Computed values

Compound; Symmetry; Theory; Largest coupling of a longitudinal thickness vibration [%]; Largest longitudinal piezoelectric voltage coefficient [mV m/N]; Largest harvesting figure e31,f²/ε [GPa]; Largest coupling of a shear thickness vibration [%]
Ca4MnSe5; I-4; r2SCAN+rVV10, with HSE06's ε∞; 3.8; 260.8; 2.6; 14.4
Mg4MnTe4S; I-4, No. 82; r2SCAN+rVV10, with HSE06's ε∞; 0.7; 68.3; 0.4; 1.9